{"compound": "LaCu3Ga2", "space_group": "Cmmm, No. 65", "method": "DFT-r2SCAN", "quadrupole coupling size (Ga) [MHz]": 15.2, "highest NQR line (Ga) [MHz]": 7.64}